Computed values

monolayer GaS on TiN(100) | r²SCAN+rVV10 with HSE06 band edges (remark: this method failed a lab check: a barrier's change between two contacts, against spectra) | electron barrier height: 0.254 eV | hole barrier height: 3.02 eV
NiGe/InGaP₂(001) metal-semiconductor junction | r²SCAN with HSE06 band edges (remark: this method failed a lab check: a barrier's change between two contacts on one III–V crystal; this method failed a lab check: a barrier's change between two nitrides or other such compounds on Si or Ge) | electron barrier height: 0.841 eV | hole barrier height: 0.892 eV
Au(111)/Ti-ended PbTiO₃(100) interface | r²SCAN+rVV10 with HSE06 band edges | electron barrier height: 1.53 eV
Ti₂Ga/4H-SiC(0001) metal-semiconductor junction | r²SCAN with HSE06 band edges (remark: this method failed its lab check) | electron barrier height: 1.00 eV | hole barrier height: 2.13 eV
tetragonal Pd₄Se(100)/trigonal CaZn₂P₂(101̄1) contact | r²SCAN+rVV10 with HSE06 band edges (remark: this method failed a lab check: a barrier's change between two metals on one substrate) | electron barrier height: 0.964 eV | hole barrier height: 0.533 eV
hexagonal Pd₂Si(101̄0)/cubic Li₂S(110) contact | r²SCAN+rVV10 with HSE06 band edges (remark: this method failed a lab check: a barrier's change between two metals on one substrate) | electron barrier height: 1.75 eV | hole barrier height: 2.58 eV
cubic Ag(110)/rhombohedral CaGa₂As₂(112̄0) contact | r²SCAN+rVV10 with HSE06 band edges (remark: this method failed a lab check: a barrier's change between two metals on one substrate) | electron barrier height: 0.797 eV | hole barrier height: -0.394 eV
NbPd3 on 4H-SiC(000-1) | r²SCAN with HSE06 band edges (remark: this method failed its lab check) | electron barrier height: 1.17 eV | hole barrier height: 1.97 eV
cubic LuPd(110)/tetragonal YPO₄(110) contact | r²SCAN+rVV10 with HSE06 band edges (remark: this method failed a lab check: a barrier's change between two metals on one substrate) | electron barrier height: 2.40 eV | hole barrier height: 5.47 eV
tungsten impurity on the Ti site at the C49 TiSi₂(131)/Si(111) interface, 1.3×10¹⁴ cm⁻² | HSE06 hybrid DFT (remark: an idealized interface; the same calculation in r2SCAN failed its lab check) | n-type Schottky barrier height: 0.86 eV | p-type Schottky barrier height: 0.29 eV
1L-ZrS₂ in contact with NbSe₂ | r²SCAN+rVV10 with HSE06 band edges (remark: this method failed a lab check: a barrier's change between two contacts, against spectra) | electron barrier height: 0.68 eV | hole barrier height: 1.306 eV
hexagonal YCu₅(0001)/cubic ZnTe(110) contact | r²SCAN+rVV10 with HSE06 band edges (remark: this method failed a lab check: a barrier's change between two metals on one substrate) | electron barrier height: 0.84 eV | hole barrier height: 1.20 eV
Y₅Sn₃/3C-SiC(110) metal-semiconductor junction | r²SCAN with HSE06 band edges (remark: this method failed its lab check) | electron barrier height: 0.79 eV | hole barrier height: 1.43 eV
Rh₂Ge/Si(100) metal-semiconductor junction | r²SCAN with HSE06 band edges | electron barrier height: 0.63 eV | hole barrier height: 0.49 eV
hexagonal Ti₂AlN(0001)/TiO₂(101) [I4₁/amd] contact | r²SCAN+rVV10 with HSE06 band edges (remark: this method failed a lab check: a barrier's change between two metals on one substrate) | electron barrier height: 0.07 eV | hole barrier height: 3.52 eV
BeCu/F-terminated diamond(100) metal-semiconductor junction | r²SCAN with HSE06 band edges (remark: this method failed its lab check) | electron barrier height: 1.72 eV | hole barrier height: 3.58 eV